Computed values

| compound | space group | case | functional | result |
|---|---|---|---|---|
| orthorhombic Ca$_2$Cu$_3$O$_5$ | Cmmm, orthorhombic | temp. 300 K | r2SCAN meta-GGA | lattice contribution to the thermal conductivity along a within one grain of size 100 nm 7.1 W m-1 K-1; κ$_L$ along b in a single 100 nm grain 4.5 W m-1 K-1; single-grain lattice thermal conductivity κ$_l$ (c axis, 100 nm grain) 4.6 W m-1 K-1 |
| AlOCl | - | sheet | HSEsol | calculated minimum direct band gap 7.630 eV |
| monoclinic Sb$_5$Sc$_6$Sn | C2/m, monoclinic | - | r2SCAN+rVV10 | Sc-3d N(E$_F$) per eV per Sc atom 0.21; Sn-5s N(E$_F$) per eV per Sn atom 0.002; Sn-5p N(E$_F$) per eV per Sn atom 0.49; Sb-5s N(E$_F$) per eV per Sb atom 0.002; Sb-5p N(E$_F$) per eV per Sb atom 0.16 |
| orthorhombic AsIn$_5$NP$_3$ | Imm2, orthorhombic | -1% uniaxial deformation along [100] | SevenNet-l3i5 (machine-learned potential) | minimum optical phonon frequency ω$_{min}$ at the Γ point (imaginary modes negative) 52.13 1/cm |